Simulation summary

ordered Hf0.75Zr0.25O2 [#2] (600 K) was studied in r²SCAN, where its median phonon MFP for thermal transport equals 19 nm, its median velocity of the phonons responsible for heat conduction equals 3.0 km s⁻¹ and its median phonon scattering time for heat-carrying modes equals 5.4 ps.

Within r²SCAN, GdSr2SbO6 [#14] (300 K) is found to have a median phonon MFP for thermal transport of 29 nm, a median velocity of the phonons responsible for heat conduction of 2.9 km s⁻¹ and a median phonon scattering time for heat-carrying modes of 8.3 ps.

Within r²SCAN, EuTaO4 [C2/c] (at 300 K) is found to have a median phonon MFP for thermal transport of 23 nm, a median velocity of the phonons responsible for heat conduction of 2.6 km s⁻¹ and a median phonon scattering time for heat-carrying modes of 8.0 ps.

Sr2CuP2O8 [#12] (300 K) was studied in r²SCAN, where its median phonon MFP for thermal transport equals 15 nm, its median velocity of the phonons responsible for heat conduction equals 2.7 km s⁻¹ and its median phonon scattering time for heat-carrying modes equals 4.8 ps.

Within r²SCAN, CrB-type vanadium monoboride (600 K) is found to have a median phonon MFP for thermal transport of 120 nm, a median velocity of the phonons responsible for heat conduction of 5.7 km s⁻¹ and a median phonon scattering time for heat-carrying modes of 18 ps.

Within r²SCAN, La7GdO12 [I212121] (at 600 K) is found to have a median phonon MFP for thermal transport of 45 nm, a median velocity of the phonons responsible for heat conduction of 2.6 km s⁻¹ and a median phonon scattering time for heat-carrying modes of 14 ps.

lithium hexafluorogermanate (Li2GeF6) [#150] (300 K) was studied in r²SCAN, where its median phonon MFP for thermal transport equals 14 nm, its median velocity of the phonons responsible for heat conduction equals 2.6 km s⁻¹ and its median phonon scattering time for heat-carrying modes equals 4.5 ps.

Within r²SCAN, Dy2Na2B2TeO10 [#14] (300 K) is found to have a median phonon MFP for thermal transport of 32 nm, a median velocity of the phonons responsible for heat conduction of 2.7 km s⁻¹ and a median phonon scattering time for heat-carrying modes of 9.8 ps.